formula	space group	system	method	density of states within about 0.2 eV of the Fermi level [states/eV per atom]
HfZrC2	R-3m	-3.6% biaxial strain in the (0001) plane, other dimensions held	GGA-PBE	0.138